When Ge₂Sb₂Te₅(0001) (P3̄m1) covered by KCuO₂(010) (Cmcm) is calculated with r2SCAN+rVV10, the work of separation is 0.164 J/m², the shortest distance across is 3.46 Å and the interface dipole is -1.24 eV. When BaTiO₃(110) (P4mm) covered by MgAg(110) (Pm3̄m) is calculated with r2SCAN+rVV10 (remark: this method failed a lab check: work of separation), the work of separation is 1.48 J/m². We ran r2SCAN+rVV10 on Gd₂BiO₂(001) (I4/mmm) covered by TaIr₃(100) (Pm3̄m) and found that its work of separation is 4.10 J/m², its shortest distance across is 2.76 Å and its contact potential is -0.29 eV. We ran r2SCAN+rVV10 on SrS(100) (Fm3̄m) covered by Ag(100) (Fm3̄m), lattice match 2 (remark: this method failed a lab check: work of separation) and found that its work of separation is 0.759 J/m². We ran r2SCAN+rVV10 on P63/mmc Ti2AlN(10-10) on F-43m LuNiSb(110) (remark: this method failed a lab check: work of separation) and found that its work of separation is 1.63 J/m². When AlGaN₂(010) (Pmc2₁) [wurtzite (10-10)] covered by AlN(101̄0) (P6₃mc) is calculated with r2SCAN+rVV10, the work of separation is 4.61 J/m², the shortest distance across is 1.89 Å and the interface dipole is -0.39 eV. When Sm₂O₂S(0001) (P3̄m1) covered by BiOCl(001) (P4/nmm), lattice match 2 is calculated with r2SCAN+rVV10, the work of separation is 0.303 J/m², the shortest distance across is 2.95 Å and the interface dipole is -0.102 eV. We ran r2SCAN+rVV10 on La(111) on Zr-ended ZrB2(0001) (aluminium diboride structure) and found that its work of separation is 2.69 J/m², its work of adhesion (at most twice the metal's surface energy) is 1.70 J/m² and its contact angle is 0 degrees. We ran r2SCAN+rVV10 on Ge(111) (Fd3̄m) covered by Rb₂PbCl₆(111) (Fm3̄m) and found that its work of separation is 1.50 J/m² and its shortest distance across is 2.26 Å. We ran r2SCAN+rVV10 on Ba₃In₂O₆(001) (I4/mmm) covered by TaN(101̄0) (P6̄m2) (remark: this method failed a lab check: work of separation) and found that its work of separation is 1.10 J/m². We ran r2SCAN+rVV10 on Sr₂TiO₄(001) (I4/mmm) covered by AuI(001) (P4₂/ncm) and found that its work of separation is 0.354 J/m², its shortest distance across is 2.96 Å and its interface dipole is 0.877 eV. When Na₂HgO₂(001) (I4/mmm) covered by ScSe(100) (Fm3̄m) is calculated with r2SCAN+rVV10 (remark: this method failed a lab check: work of separation), the work of separation is 0.68 J/m².